First-principles data

r2SCAN shifted to the HSE06 gap run on CsSc2F7 in Cmmm finished: static refractive index n(0) = 1.53, high-frequency relative permittivity = 2.34, n(589 nm) = 1.54, optical anisotropy Δn in the long-wavelength limit = 0.028, birefringence at a wavelength of 589 nm = 0.029, Abbe no. = 80
r2SCAN+rVV10 shifted to the HSE06 gap run on Ba(H2PO2)2 in Ccce finished: static refractive index n(0) = 1.64, high-frequency relative permittivity = 2.69, n(589 nm) = 1.66, optical anisotropy Δn in the long-wavelength limit = 0.013, birefringence at a wavelength of 589 nm = 0.013, Abbe no. = 57
r2SCAN+rVV10 shifted to the HSE06 gap run on CsPrS2 in R-3m finished: static refractive index n(0) = 2.17, high-frequency relative permittivity = 4.72, n(589 nm) = 2.28, optical anisotropy Δn in the long-wavelength limit = 0.078, birefringence at a wavelength of 589 nm = 0.100, Abbe no. = 14
r2SCAN shifted to the HSE06 gap run on CaZn(AsO4)F in C2/c finished: static refractive index n(0) = 1.72, high-frequency relative permittivity = 2.97, n(589 nm) = 1.74, optical anisotropy Δn in the long-wavelength limit = 0.031, birefringence at a wavelength of 589 nm = 0.033, Abbe no. = 57